RPBE run on Zn15Ag2Sc2 (R-3m), (0001) slab (remark: on the ScZn3 side of (0001), C next to Sc, H to Sc and Zn) finished: RPBE energy barrier for dissociative chemisorption of CH4(g) = 1.391 eV, RPBE transition-state energy for CH4 dissociation = 1.39 eV